First-principles data

Task: estimate the DFT-PBEsol result for tetragonal Ru2CaGeAs (No. 107) (biaxially strained by +0.5% in the (100) plane).
Answer: softest optical mode frequency at q = 0 (negative if unstable) 139.1 1/cm

Q: What does DFT-HSE06 give for orthorhombic Na2KP (No. 59) (ε_biax = +1.5% in the (001) plane, all other strains zero)?
A: The softest optical mode frequency at q = 0 (negative if unstable) is 51.03 1/cm.

Q: What does r²SCAN+D3(BJ) give for trigonal ZrTiSe4 (No. 164)?
A: The softest optical mode frequency at q = 0 (negative if unstable) is 27.62 1/cm.

Q: What does r²SCAN+rVV10 give for trigonal Hf2SSe2Te (No. 156)?
A: The softest optical mode frequency at q = 0 (negative if unstable) is 20.67 1/cm.

Task: estimate the DFT-PBEsol result for monoclinic AuLaSO2 (No. 4) (biaxially strained by -2.4% in the (001) plane).
Answer: softest optical mode frequency at q = 0 (negative if unstable) 42.64 1/cm

Q: What does DFT-PBEsol give for kotulskite (palladium monotelluride) (No. 194) (ε_[1-100] = -1.2%, uniaxial)?
A: The softest optical mode frequency at q = 0 (negative if unstable) is 75.87 1/cm.

Q: What does DFT-PBEsol give for AgSeO3 (P21/m) (+3% biaxial strain in the (001) plane)?
A: The softest optical mode frequency at q = 0 (negative if unstable) is -176.2 1/cm.

Q: What does PET-MAD-S 1.6 (machine-learned potential) give for monoclinic Ca2SeS2 (No. 12)?
A: The softest optical mode frequency at q = 0 (negative if unstable) is -29.34 1/cm.